Calculated properties

orthorhombic rubidium metaarsenite (space group Pbcm) / DFT (r2SCAN) / heat of formation -1.64 eV atom⁻¹
Ag3ICl4 (space group C2/m) / r2SCAN+D4 / heat of formation -0.55 eV atom⁻¹
In4Se3S (space group P3m1) / DFT (LDA) / heat of formation -0.52 eV atom⁻¹
orthorhombic ErSeI (space group Pmmn) / vdW-DF-cx / heat of formation -1.67 eV atom⁻¹